First-principles data

compound & symmetry & method & result \\
\hline
Hf$_{3}$Pb & Cmcm & DFT-r2SCAN & unit cell volume (Z = 4) 352.8 Å³ \\
K2NdAs5O15 & Cc & DFT-r2SCAN & unit-cell volume (92 atoms) 1435 Å³ \\
Cd4SSeTe2 & P3m1 & OFR2 & volume of the unit cell 242.3 Å³; number of formula units Z 1 \\
Mo$_{6}$InSi & P4/mmm & MS0 & cell volume V (Z = 1) 124.6 Å³ \\
WMo6 & Fmmm & DFT-PBEsol & unit cell volume 431.2 Å³; number of formula units Z 4 \\
Sr$_{2}$Ni$_{3}$ZnGa$_{4}$ & P$\bar{4}$m2 & PET-OMat-S (machine-learned potential) & cell volume V (Z = 1) 187.0 Å³ \\
Sr$_{3}$CoC$_{3}$P$_{3}$ & P6$_{3}$/m & SevenNet-l3i5 (machine-learned potential) & unit cell volume 479.2 Å³; number of atoms in the cell 20; volume per atom 23.96 Å³ \\
LaAgTa2O7 & I-4m2 & DFT-r2SCAN & cell volume 324.5 Å³; number of formula units Z 2 \\
ScFeGa$_{5}$ & P4/mmm & DFT-PBEsol & unit cell volume 109.5 Å³; number of formula units Z 1 \\
trigonal Cs$_{3}$Bi$_{2}$Br$_{9}$ & - & revPBE & volume of the conventional unit cell 658.6 Å³; number of formula units Z 1 \\
YB3 & Pmc21 & DFT-r2SCAN & unit cell volume (Z = 8) 353.0 Å³ \\
In & Im-3m & DFT-PBEsol & unit cell volume 51.78 Å³; number of atoms in the cell 2; volume per atom 25.89 Å³ \\
Na$_{3}$NiF$_{6}$ & P2$_{1}$/c & r2SCAN+U & cell volume (Z = 2) 237.2 Å³ \\
MgO & - & DFT-PBEsol & unit cell volume (8 atoms) 74.60 Å³ \\
PdAl$_{2}$ & Fm$\bar{3}$m & DFT-PBEsol & unit-cell volume 204.2 Å³; number of formula units Z 4 \\
Heusler Mn$_{2}$VAl & - & PBE+D3 & volume of the conventional unit cell (16 atoms) 190.1 Å³ \\